Computed values

WPd6Ga [P4/mmm, no. 123] / DFT-r2SCAN / average interband contribution to Im(ε) in the 800–2500 nm range: 41
stannite-type Cu2HgGeS4, neutral Ge monovacancy, Ge-rich / DFT-r2SCAN / E_f (unrelaxed): 3.86 eV
SrLa3Fe4O12 [Pm, no. 6] / r2SCAN+U / NN Fe–O separation: 1.96 Å / NN La–O separation: 2.41 Å / NN Sr–O separation: 2.50 Å
Pt2TeS6 [P-31m] / r2SCAN+rVV10 / onset of interband transitions: 0.54 eV / opaque-surface solar absorptance α_sol: 59 % / daylight transmittance of a 10 nm film: 26 % / hyperbolic bandwidth: 0.00 eV / average interband contribution to Im(ε) in the 800–2500 nm range: 6.7
BaMn(PO4)ClF [P21/c, no. 14] / r2SCAN+U / occupation n_5p per Ba atom: 6.0 / barycentre of the filled part of the Ba 5p band referenced to the valence band edge Ev: -10.48 eV / occupation n_3d per Mn atom: 4.9 / barycentre of the filled part of the Mn 3d band referenced to the valence band edge Ev: -3.66 eV / occupation n_3p per P atom: 1.0 / barycentre of the filled part of the P 3p band referenced to the valence band edge Ev: -5.78 eV
Ta2Mn3Al [P4/mmm, no. 123], -2.4% biaxial strain in the (110) plane / MACE-MPA-0 (machine-learned potential) / energy difference ΔE with respect to the unstrained lattice: 20.55 meV per atom / mean in-plane stress σ∥ (positive = tensile): -10.48 GPa
Ag10Ge4O13 [P-1] / DFT-r2SCAN / r²SCAN bandgap excluding SOC: 0.28 eV
ScTa6Cl18 [R-3, no. 148] / r2SCAN shifted to the HSE06 gap / static refractive index n(0): 2.33 / high-frequency dielectric constant: 5.43 / n(589 nm): 1.88 / zero-frequency electronic birefringence Δn(0): 0.003
BiTeF [P63mc, no. 186] / DFT-r2SCAN / lowest zone-center optical phonon frequency (negative if imaginary): 10.26 cm-1 / average ε∞: 8.083 / polarization-averaged long-wavelength refractive index: 2.843
RbAcMgSe3 [P21/m, no. 11] / r2SCAN+rVV10 / occupation n_4p per Rb atom: 6.0 / barycentre of the filled part of the Rb 4p band referenced to the valence band edge Ev: -10.03 eV / occupation n_6d per Ac atom: 1.8 / occupation n_5f per Ac atom: 0.5 / barycentre of the filled part of the Ac 5f band referenced to the valence band edge Ev: -1.81 eV / occupation n_4p per Se atom: 5.0
Ba3AgPuS6 [R-3c, no. 167] / r2SCAN+rVV10 / distance to the convex hull: 41 meV per atom / atomisation energy per atom: 4.76 eV per atom / mass density: 5.36 g cm⁻³ / energy of formation including the spin-orbit interaction: -1.872 eV per atom
SiTe [P-3m1, no. 164] / r2SCAN+rVV10 / mean atoms-in-molecules (AIM) basin volume for Si: 16.0 Å³ / mean atoms-in-molecules (AIM) basin volume for Te: 35.6 Å³